Simulation summary

Crystal	Symmetry	Theory	Result
NiCu2GeP4	P1	r²SCAN+rVV10	density 5.10 g cm⁻³; ΔE vs. competing phases 58 meV atom⁻¹; cohesive energy of the solid 4.12 eV atom⁻¹; D(EF) 0.17 per eV per atom
Pd3Ag2Au6	C2/m	r2SCAN	cell volume per atom 16.7 A^3/atom